BiTe [F-43m]; PET-MAD-S 1.6 (machine-learned potential); volume of the conventional unit cell (Z = 4) 380.3 Å³; volume per atom 47.53 Å³
cubic NiPdGaAl [F-43m]; PBEsol; cell volume V (16 atoms) 208.8 Å³
orthorhombic PdAuBi$_{8}$ [C222]; PBEsol; unit cell volume (Z = 2) 565.3 Å³
orthorhombic Au$_{6}$SnGe [Pmm2]; r2SCAN; volume of the unit cell 147.6 Å³; number of formula units Z 1; volume per atom 18.45 Å³
tetragonal Sc$_{2}$BC$_{2}$ [I4/mmm]; vdW-DF-C09; volume of the conventional unit cell (10 atoms) 115.9 Å³
tetragonal Hf$_{3}$Pt$_{12}$Zn [P4/mmm]; r2SCAN; cell volume V (16 atoms) 252.0 Å³; volume per atom 15.75 Å³
Na2AlH5 [P4/mmm]; PET-OMAD-S (machine-learned potential); volume of the unit cell 96.52 Å³; number of atoms in the cell 8
C15 LuRh2 [Fd-3m]; revPBE; volume of the unit cell 424.6 Å³; number of formula units Z 8
Ba2HoCu3O7 [Pmmm]; r2SCAN; unit cell volume (13 atoms) 171.1 Å³; volume per atom 13.16 Å³
orthorhombic KSe$_{2}$ [Cmc2$_{1}$]; r2SCAN+rVV10; volume of the unit cell 1468 Å³; number of formula units Z 16
trigonal Gd$_{2}$AsCl$_{2}$ [P-3m1]; r2SCAN+rVV10; cell volume (Z = 1) 131.0 Å³
tetragonal Sc$_{3}$Zr [I4/mmm]; PBE; unit-cell volume 190.9 Å³; number of formula units Z 2